Calculated properties

Task: estimate the DFT (r2SCAN) result for Ge3Se2Te [C2/c].
Answer: unit cell volume (24 atoms) 572.6 Å³